GaNi2Cu2Zr [#44] was studied in PET-OMat-S (machine-learned potential), where its cell volume V equals 162.1 Å³ and its number of formula units Z equals 2.
Within r2SCAN+SOC, AlRu3Sc2 [#65] is found to have a unit cell volume (Z = 2) of 183.3 Å³.
Within r2SCAN, Cu4Nb5Si4 [#87] is found to have a conventional cell volume of 372.1 Å³, a number of formula units Z of 2 and a volume per atom of 14.31 Å³.
Within r2SCAN+U, FeCuNa2O4 [#10] is found to have a cell volume (Z = 1) of 82.72 Å³ and a volume per atom of 10.34 Å³.
Within SevenNet-l3i5 (machine-learned potential), NiPdGe [#129] is found to have a unit-cell volume of 83.38 Å³, a number of formula units Z of 2 and a volume per atom of 13.90 Å³.
Mn4MgO8 [#44] was studied in r2SCAN+U, where its conventional cell volume equals 286.8 Å³ and its number of formula units Z equals 2.
ZrGe [#194] was studied in LDA, where its cell volume V equals 81.17 Å³, its number of formula units Z equals 2 and its volume per atom equals 20.29 Å³.
SbBN2 [#160] was studied in r2SCAN, where its unit cell volume (hexagonal axes, 12 atoms) equals 127.7 Å³ and its volume per atom equals 10.64 Å³.